Calculated properties

Formula & Space group & Method & Result \\
\hline
cubic Laves phase Co$_2$Ta & - & AM05 & unit-cell volume 291.8 Å³; number of formula units Z 8; volume per atom 12.16 Å³ \\
AgMo2O2(PO4)(P2O7) & P21/c & r2SCAN+U & unit-cell volume (Z = 4) 1002 Å³; volume per atom 13.18 Å³ \\
LaAgO2 & R-3m & PET-OMAD-S (machine-learned potential) & unit-cell volume (hexagonal axes) 226.5 Å³; number of atoms in the cell 12 \\
Hg4ZnCdTe6 & C2 & GGA-PBE & unit-cell volume 779.2 Å³; number of atoms in the cell 24; volume per atom 32.47 Å³ \\
Nb$_3$Sb & Pm$\bar{3}$n & GGA-PBEsol & unit-cell volume 143.4 Å³; number of formula units Z 2; volume per atom 17.93 Å³ \\
GeSn & P6$_3$mc & r²SCAN & unit-cell volume 115.0 Å³; number of formula units Z 2 \\
Pt$_2$Se$_6$Sn & P$\bar{3}$m1 & rev-vdW-DF2 & unit-cell volume 202.7 Å³; number of formula units Z 1 \\
GePbS$_3$ & P2$_1$/c & GGA-PBE & unit-cell volume 594.0 Å³; number of atoms in the cell 20 \\
ilmenite-type silver bismuthate & - & GGA-PBE & unit-cell volume (hexagonal axes, 30 atoms) 460.5 Å³ \\
beta-gallium nitride & - & PBE+D3 & unit-cell volume (Z = 4) 93.61 Å³ \\
CdNa$_2$S$_4$Sn & I$\bar{4}$2m & PET-OMat-S (machine-learned potential) & unit-cell volume (16 atoms) 371.2 Å³; volume per atom 23.20 Å³ \\
CdY & Pm$\bar{3}$m & PET-OMAD-S (machine-learned potential) & unit-cell volume (Z = 1) 50.21 Å³; volume per atom 25.10 Å³ \\
Ac$_4$CuLiO$_8$ & Cmmm & r²SCAN & unit-cell volume (Z = 2) 444.9 Å³ \\
AlGa$_2$InP$_4$ & Cm & GFN1-xTB (tight binding) & unit-cell volume 366.2 Å³; number of formula units Z 2 \\
LiSi3B6 & Cmce & r²SCAN & unit-cell volume 883.2 Å³; number of formula units Z 8 \\
CsCl-type TiZn & - & GGA-PBE & unit-cell volume 31.00 Å³; number of formula units Z 1 \\
MgPb3SnS5 & R3m & r2SCAN+SOC & unit-cell volume (hexagonal axes, Z = 3) 729.6 Å³ \\
AgAlCu & Imma & GGA-PBEsol & unit-cell volume 171.7 Å³; number of atoms in the cell 12; volume per atom 14.31 Å³ \\
Ta4WSb3As & Cm & r2SCAN+rVV10 & unit-cell volume (18 atoms) 356.0 Å³ \\
CoMoRuW & Pmmm & GGA-PBEsol & unit-cell volume 54.24 Å³; number of formula units Z 1; volume per atom 13.56 Å³ \\
Au$_8$ScZn$_2$ & C2/m & r²SCAN & unit-cell volume 374.7 Å³; number of formula units Z 2 \\
Ba2WO5 & Pnma & PET-OMAD-S (machine-learned potential) & unit-cell volume 483.0 Å³; number of formula units Z 4; volume per atom 15.09 Å³ \\
C$_2$GeSn$_3$ & P6$_3$mc & GGA-PBE & unit-cell volume 251.8 Å³; number of formula units Z 2 \\
SSeSr & Cmcm & r2SCAN+D3(BJ) & unit-cell volume 325.4 Å³; number of formula units Z 4 \\
CrNO$_5$Ti$_2$V & P1 & r²SCAN & unit-cell volume (Z = 1) 101.3 Å³; volume per atom 10.13 Å³ \\
YScO$_3$ (yttrium scandate) & R32 & r²SCAN & unit-cell volume (hexagonal axes, 30 atoms) 392.2 Å³; volume per atom 13.07 Å³ \\
BaV$_2$O$_6$ (barium metavanadate) & C222 & HISS & unit-cell volume 845.2 Å³; number of atoms in the cell 54; volume per atom 15.65 Å³ \\
KS$_8$Sb$_5$ & Pc & r²SCAN & unit-cell volume 1520 Å³; number of atoms in the cell 56 \\
SnGe2As3 & P-3m1 & r2SCAN+rVV10 & unit-cell volume 123.5 Å³; number of formula units Z 1 \\
Ga$_3$NiZr$_4$ & Pmm2 & r²SCAN & unit-cell volume 149.2 Å³; number of atoms in the cell 8; volume per atom 18.65 Å³ \\
BiLa$_4$S$_7$ & P$\bar{4}$m2 & GGA-PBEsol & unit-cell volume (Z = 1) 277.2 Å³ \\
MoS$_3$SeW & P3m1 & r2SCAN+rVV10 & unit-cell volume 112.4 Å³; number of atoms in the cell 6 \\